DFT results

We ran DFT-r2SCAN on Bi2CrO6 in Aea2, #41 and found that its mean on site force constant (Bi) is 144 N/m, its mean on site force constant (Cr) is 911 N/m and its mean on site force constant (O) is 197 N/m.
When K4BaSi3O9 in Ama2, #40 is calculated with DFT-r2SCAN, the mean on site force constant (K) is 44 N/m, the mean on site force constant (Ba) is 109 N/m, the mean on site force constant (Si) is 734 N/m and the mean on site force constant (O) is 287 N/m.
We ran DFT-r2SCAN on NiGa5 in I4/mcm, #140 and found that its mean on site force constant (Ni) is 107 N/m and its mean on site force constant (Ga) is 83 N/m.
When GST124 (GeSb2Te4) in R3m, #160 is calculated with r²SCAN+rVV10, the mean on site force constant (Ge) is 64 N/m, the mean on site force constant (Sb) is 68 N/m and the mean on site force constant (Te) is 69 N/m.
We ran r²SCAN+rVV10 on Sr3AsN in Pnma, #62 and found that its mean on site force constant (Sr) is 82 N/m, its mean on site force constant (As) is 60 N/m and its mean on site force constant (N) is 98 N/m.
When Na2LiGaAs2 in Cmce, #64 is calculated with DFT-r2SCAN, the mean on site force constant (Na) is 28 N/m, the mean on site force constant (Li) is 49 N/m, the mean on site force constant (Ga) is 122 N/m and the mean on site force constant (As) is 103 N/m.
We ran DFT-r2SCAN on Ti8AlC4 in I4/m, #87 and found that its mean on site force constant (Ti) is 226 N/m, its mean on site force constant (Al) is 74 N/m and its mean on site force constant (C) is 256 N/m.
When Ag4CdGe2S7 in Cc, #9 is calculated with DFT-r2SCAN, the mean on site force constant (Ag) is 44 N/m, the mean on site force constant (Cd) is 87 N/m, the mean on site force constant (Ge) is 239 N/m and the mean on site force constant (S) is 135 N/m.
We ran DFT-r2SCAN on Tb2FeC4 in Ibam, #72 and found that its mean on site force constant (Tb) is 175 N/m, its mean on site force constant (Fe) is 313 N/m and its mean on site force constant (C) is 333 N/m.
We ran DFT-r2SCAN on MnHC2O3 in P21/c, #14 and found that its mean on site force constant (Mn) is 138 N/m, its mean on site force constant (H) is 267 N/m, its mean on site force constant (C) is 769 N/m and its mean on site force constant (O) is 380 N/m.
When CeH2CP2O6 in C2/m is calculated with r²SCAN+U, the mean on site force constant (Ce) is 271 N/m, the mean on site force constant (H) is 216 N/m, the mean on site force constant (C) is 692 N/m, the mean on site force constant (P) is 897 N/m and the mean on site force constant (O) is 315 N/m.
When CaMn2Sb2 in P-3m1, #164 is calculated with r²SCAN+rVV10, the mean on site force constant (Ca) is 59 N/m, the mean on site force constant (Mn) is 84 N/m and the mean on site force constant (Sb) is 115 N/m.
When CdGa4Sb4S in R3m, #160 is calculated with r²SCAN+rVV10, the mean on site force constant (Cd) is 73 N/m, the mean on site force constant (Ga) is 139 N/m, the mean on site force constant (Sb) is 158 N/m and the mean on site force constant (S) is 111 N/m.
We ran r²SCAN+rVV10 on phosphoric acid (H3PO4) in P21/c, #14 and found that its mean on site force constant (H) is 210 N/m, its mean on site force constant (P) is 1075 N/m and its mean on site force constant (O) is 458 N/m.
We ran r²SCAN+U on NaMnVO4 in Pnma, #62 and found that its mean on site force constant (Na) is 55 N/m, its mean on site force constant (Mn) is 125 N/m, its mean on site force constant (V) is 789 N/m and its mean on site force constant (O) is 225 N/m.
We ran DFT-r2SCAN on Ti(TeO3)2 in P21/c, #14 and found that its mean on site force constant (Ti) is 307 N/m, its mean on site force constant (Te) is 483 N/m and its mean on site force constant (O) is 220 N/m.
We ran r²SCAN+U on magnesium manganite (MgMn2O4) in Imma, #74 and found that its mean on site force constant (Mg) is 197 N/m, its mean on site force constant (Mn) is 306 N/m and its mean on site force constant (O) is 214 N/m.
We ran DFT-r2SCAN on CaGeSeO6 in P-31c and found that its mean on site force constant (Ca) is 116 N/m, its mean on site force constant (Ge) is 469 N/m, its mean on site force constant (Se) is 707 N/m and its mean on site force constant (O) is 271 N/m.
We ran r²SCAN+rVV10 on C5H9N2NaO6 in P-1, #2 and found that its mean on site force constant (Na) is 59 N/m, its mean on site force constant (C) is 797 N/m, its mean on site force constant (O) is 473 N/m, its mean on site force constant (N) is 741 N/m and its mean on site force constant (H) is 256 N/m.
When BaCo3O6 in C2/m, #12 is calculated with r²SCAN+U, the mean on site force constant (Ba) is 86 N/m, the mean on site force constant (Co) is 520 N/m and the mean on site force constant (O) is 250 N/m.
When Sr3Co2O5Cl2 in Imm2 is calculated with r²SCAN+U, the mean on site force constant (Sr) is 106 N/m, the mean on site force constant (Co) is 235 N/m, the mean on site force constant (O) is 146 N/m and the mean on site force constant (Cl) is 60 N/m.
When orthorhombic palladium monosilicide is calculated with DFT-r2SCAN, the mean on site force constant (Pd) is 142 N/m and the mean on site force constant (Si) is 134 N/m.
We ran DFT-r2SCAN on BaRhTeO6 in P312 and found that its mean on site force constant (Ba) is 82 N/m, its mean on site force constant (Rh) is 568 N/m, its mean on site force constant (Te) is 657 N/m and its mean on site force constant (O) is 220 N/m.
We ran r²SCAN+rVV10 on C4H8CuN2O6 in P21/c, #14 and found that its mean on site force constant (N) is 868 N/m, its mean on site force constant (H) is 238 N/m, its mean on site force constant (Cu) is 218 N/m, its mean on site force constant (C) is 934 N/m and its mean on site force constant (O) is 437 N/m.
When NdOsSi3 in I4mm, #107 is calculated with DFT-r2SCAN, the mean on site force constant (Nd) is 116 N/m, the mean on site force constant (Os) is 337 N/m and the mean on site force constant (Si) is 142 N/m.
When double perovskite Ca2FeOsO6 in P21/c is calculated with r²SCAN+U, the mean on site force constant (Ca) is 125 N/m, the mean on site force constant (Fe) is 202 N/m, the mean on site force constant (Os) is 604 N/m and the mean on site force constant (O) is 196 N/m.
We ran DFT-r2SCAN on MgAuGa in P-62m, #189 and found that its mean on site force constant (Mg) is 62 N/m, its mean on site force constant (Au) is 86 N/m and its mean on site force constant (Ga) is 82 N/m.
When La3Y13O24 in C2, #5 is calculated with DFT-r2SCAN, the mean on site force constant (La) is 238 N/m, the mean on site force constant (Y) is 236 N/m and the mean on site force constant (O) is 152 N/m.
When Magnéli phase tetravanadium heptoxide is calculated with r²SCAN+U, the mean on site force constant (V) is 314 N/m and the mean on site force constant (O) is 200 N/m.
We ran DFT-r2SCAN on BaAu in Pnma, #62 and found that its mean on site force constant (Ba) is 47 N/m and its mean on site force constant (Au) is 33 N/m.
We ran DFT-r2SCAN on Ba2TiSnO6 in Fm-3m, #225 and found that its mean on site force constant (Ba) is 126 N/m, its mean on site force constant (Ti) is 282 N/m, its mean on site force constant (Sn) is 388 N/m and its mean on site force constant (O) is 163 N/m.
When Ag2HgSiS4 in I-42m, #121 is calculated with DFT-r2SCAN, the mean on site force constant (Ag) is 46 N/m, the mean on site force constant (Hg) is 60 N/m, the mean on site force constant (Si) is 273 N/m and the mean on site force constant (S) is 145 N/m.